{"compound": "Al3Ru4Mo", "space_group": "I4/mmm", "system": "(100) face, 8.5 Å thick film", "method": "HISS", "computed band gap [eV]": 0.0}
{"compound": "NbFeO4", "space_group": "C2/m", "method": "r2SCAN+U", "ρ_calc [g/cm3]": 4.60}
{"compound": "CsClF6", "space_group": "R-3m", "system": "uniaxial [11-20] strain of +1%", "method": "HISS", "cell volume per atom [Å³ per atom]": 19}
{"compound": "MgCa2S3", "space_group": "P-3m1", "method": "r2SCAN shifted to the HSE06 gap", "n(0)": 2.16, "electronic dielectric constant": 4.67, "index of refraction at 589 nm": 2.24, "double refraction at long wavelengths": 0.003, "birefringence (λ = 589 nm)": 0.004, "Abbe coefficient": 22}
{"compound": "C23H28NO3P", "space_group": "P1", "method": "r2SCAN+rVV10", "dE_g/dP [meV/GPa]": -29.3, "computed V(dE_g/dV) [eV]": 0.34, "computed dE_g^dir/d ln V [eV]": -0.09, "bulk modulus [GPa]": 11.6}
{"compound": "Ni2Ru2WNb", "space_group": "Imm2", "method": "PBEsol", "density of electronic states g(E) within roughly 0.2 eV on either side of the Fermi level [states/eV per atom]": 1.279}
{"compound": "TaLuO4", "space_group": "I41/a", "system": "Ta interstitial (Ta_{i})", "method": "HSE06", "remark": "further charges may be stable; From another starting structure this defect rearranged the whole cell, so a lower form exists, its energies are upper limits, and its levels may be wrong", "(0/1-) acceptor level above the valence band [eV]": 4.98, "(0/1-) acceptor level below the conduction band [eV]": 1.03}
{"compound": "CeHSe", "space_group": "P63/mmc", "method": "r2SCAN", "E_hull [meV/atom]": 0.0, "E_coh per atom [eV atom⁻¹]": 4.61, "ρ_calc [g/cm3]": 6.40}